r²SCAN gives Zr4Ru3Ir (Pmmm) a NN Zr–Ru separation of 2.81 angstrom and a NN Zr–Ir separation of 2.83 angstrom.
r²SCAN predicts that Zn2Sb (C2/m) has a shortest Zn–Zn bond length of 2.52 angstrom and a NN Zn–Sb separation of 2.75 angstrom.
r²SCAN gives Li2PbSiSe3S (Cm) a NN Si–S separation of 2.13 angstrom, a NN Si–Se separation of 2.27 angstrom, a NN Li–S separation of 2.46 angstrom and a NN Pb–S separation of 2.93 angstrom.
r2SCAN+rVV10 gives BaAu2SiTe4 (I222) a NN Si–Te separation of 2.53 angstrom, a NN Au–Te separation of 2.62 angstrom and a NN Ba–Te separation of 3.59 angstrom.
r²SCAN gives Ca7Sn3N2 (Cmmm) a NN Ca–N separation of 2.27 angstrom, a shortest Sn–Sn bond length of 3.13 angstrom and a NN Ca–Sn separation of 3.33 angstrom.
r²SCAN predicts that La2Pd3Sn5 (Ibam) has a NN Pd–Sn separation of 2.60 angstrom and a NN La–Sn separation of 3.24 angstrom.
r²SCAN predicts that Na2PtO2 (Immm) has a NN Pt–O separation of 2.05 angstrom and a NN Na–O separation of 2.31 angstrom.
r²SCAN predicts that YMgAuZn (F-43m) has a NN Mg–Au separation of 2.96 angstrom, a NN Y–Au separation of 2.96 angstrom and a NN Y–Zn separation of 2.96 angstrom.
r²SCAN gives Ti2TaSb (P4/mmm) a NN Ti–Ta separation of 2.86 angstrom and a NN Ti–Sb separation of 2.88 angstrom.
r2SCAN+rVV10 gives Fr2ThI6 (Fm-3m) a NN Th–I separation of 3.06 angstrom and a NN Fr–I separation of 4.24 angstrom.
r²SCAN predicts that ScTi3Rh4 (P4/mmm) has a NN Ti–Rh separation of 2.66 angstrom and a NN Sc–Rh separation of 2.76 angstrom.
r²SCAN predicts that Sr3Pd2Al4 (C2/m) has a NN Pd–Al separation of 2.50 angstrom, a NN Sr–Pd separation of 3.24 angstrom and a NN Sr–Al separation of 3.34 angstrom.
r²SCAN predicts that HfTiC (Pmmn) has a NN Ti–C separation of 2.14 angstrom and a NN Hf–C separation of 2.22 angstrom.
r2SCAN+rVV10 predicts that Ba4BiTe3 (Pm-3m) has a NN Ba–Bi separation of 3.52 angstrom and a NN Ba–Te separation of 3.52 angstrom.
r²SCAN predicts that MgZn14Ga (Amm2) has a NN Zn–Ga separation of 2.63 angstrom, a shortest Zn–Zn bond length of 2.63 angstrom and a NN Mg–Ga separation of 2.65 angstrom.
r2SCAN+rVV10 predicts that C18H10F12I2N2 (P-1) has a NN C–H separation of 1.08 angstrom, a NN C–N separation of 1.33 angstrom, a NN C–F separation of 1.34 angstrom, a shortest C–C bond length of 1.35 angstrom and a NN C–I separation of 2.19 angstrom.